DFT results

Compound	Space group	Case	Functional	Result
Ca2AlGaSn2H2	P3m1	-	MACE-MPA-0 (machine-learned potential)	volume per atom 20.4 Å³/atom
AlPS2Se2	P1	-	AM05	conduction-band effective mass 0.77 m_0
RaS3Sn	Pnma	-	r2SCAN+rVV10	electric field gradient V_zz at Ra -20.7 ×10²¹ V/m²; quadrupole asymmetry parameter for radium 0.50; electric field gradient V_zz at Sn -9.36 ×10²¹ V/m²; quadrupole asymmetry parameter for tin 0.45
Ag4Ca3F18Li2Mg3	P4/mbm	ion: Mn2+	r2SCAN+U, scaled to measurement	r2SCAN+U-derived photon energy of Mn(II) emission 2.17 eV